We ran WC on the pyrite-type ZnSe2(110) surface (space group Pa-3) (t_film = 9.0 Å) and found that its surface electron affinity is 4.4 eV.